1. fluorite-type cobalt disilicide, Si 2p core level, reference: silicon, in space group 227: DFT (r2SCAN) E$_{B}$ referred to the Fermi level 99.16 eV, BE shift 0.37 eV, initial-state contribution to the core-level shift 0.60 eV, screening contribution to ΔE$_{B}$ -0.24 eV
2. AlBaGeF (P4/nmm, no. 129), Ge 3d core level, reference: germanium, in space group 227: DFT (r2SCAN) E$_{B}$ referred to the Fermi level 28.17 eV, BE shift -1.19 eV, initial-state contribution to the core-level shift -1.06 eV, screening contribution to ΔE$_{B}$ -0.12 eV